DFT results

formula, symmetry, functional, result
CuFeSe4, P2/m, DFT-HSE06, calculated E_g 0.0 eV
Na3PdCr2Se6, C2/m, DFT-r2SCAN, avg. Bader charge (Na) 0.85 e; avg. Bader charge (Pd) 0.38 e; avg. Bader charge (Cr) 1.29 e; avg. Bader charge (Se) -0.92 e